Simulation summary

| Crystal | Symmetry | Case | Theory | Remark | Result |
|---|---|---|---|---|---|
| AuCaBi | F-43m | - | r2SCAN-L | doubtful: the result may have an error that comes from the set-up or the analysis | mean density of states in a window of roughly ±0.4 eV centred on EF 0.228 states/eV per atom |
| MgZr3N | Pm-3m | As substituting for N, 1 in 8 | GGA-PBEsol | - | mean density of states in a window of roughly ±0.4 eV centred on EF 0.613 states/eV per atom |
| La2RhNi8Al | Cmmm | - | LDA | - | mean density of states in a window of roughly ±0.4 eV centred on EF 1.039 states/eV per atom |
| BaMg4Ge2Si | #123 | neutral native germanium interstitial, 32 atoms/cell | HSE06 | - | mean density of states in a window of roughly ±0.4 eV centred on EF 0.172 states/eV per atom |
| Tl-2212 (Ba2CaCu2Tl2O8) | - | P = 4 GPa | SG4 | - | mean density of states in a window of roughly ±0.4 eV centred on EF 0.153 states/eV per atom |
| C2H6Cu | #14 | - | LDA | - | mean density of states in a window of roughly ±0.4 eV centred on EF 0.087 states/eV per atom |
| Nb10MnRe | #139 | - | WC | - | mean density of states in a window of roughly ±0.4 eV centred on EF 0.981 states/eV per atom |
| Pd8Si2S | #12 | - | r²SCAN | - | mean density of states in a window of roughly ±0.4 eV centred on EF 0.390 states/eV per atom |
| Hf8Zr2C7N | #9 | dopants far apart | TM | - | mean density of states in a window of roughly ±0.4 eV centred on EF 0.298 states/eV per atom |
| AlB2-type VB2 | P6/mmm | - | GGA-PBEsol | - | mean density of states in a window of roughly ±0.4 eV centred on EF 0.389 states/eV per atom; polarization-averaged intraband plasma energy 6.163 eV; ab-plane unscreened plasma frequency 5.875 eV; bare c-axis plasma frequency ωp,c 6.702 eV; orientation-averaged ρλ product 7.115 10⁻¹⁶ Ω m²; (ρλ)_ab 7.605 10⁻¹⁶ Ω m² |
| SrLa2Ag2Al7 | C2/m | neutral La-on-Ag antisite, 36-atom cell | GGA-PBEsol | - | mean density of states in a window of roughly ±0.4 eV centred on EF 0.462 states/eV per atom |
| Hf4CO | I41md | - | HSE06 | - | mean density of states in a window of roughly ±0.4 eV centred on EF 0.303 states/eV per atom |
| YCuSi | #63 | - | HSE06 | - | mean density of states in a window of roughly ±0.4 eV centred on EF 0.264 states/eV per atom |
| CeMnGe | #129 | - | GGA-PBEsol | - | mean density of states in a window of roughly ±0.4 eV centred on EF 2.088 states/eV per atom; ω_max(Γ) of the simulation cell 278.6 1/cm |
| Au2AgCd | #123 | - | TM | - | mean density of states in a window of roughly ±0.4 eV centred on EF 0.286 states/eV per atom |
| Sr4Au3Bi | I4/mmm | Pd substituting for Au (site 1 of 2), 1 in 15 | vdW-DF3-opt2 | - | mean density of states in a window of roughly ±0.4 eV centred on EF 0.489 states/eV per atom |